Crystal, Symmetry, System, Functional, Result
magnesium indium telluride (MgIn₂Te₄), I4̄, -, r²SCAN+rVV10 with independent particles and HSE06's gap, spread of the onset of absorption between polarisations 0.05 eV; electronic permittivity by independent particles 7.64; limiting solar efficiency of a film 500 nm thick 20.8 %; absorption coefficient at 589 nm 1.68 per μm
Ag₂SnSeS₂, Cc, "gap: HSE06, wavelength: 589, thickness: 500", r²SCAN with independent particles and HSE06's gap, spread of the onset of absorption between polarisations 0.25 eV; absorption coefficient at 589 nm 13.78 per μm; limiting solar efficiency of a film 500 nm thick 28.3 %; electronic permittivity by independent particles 7.89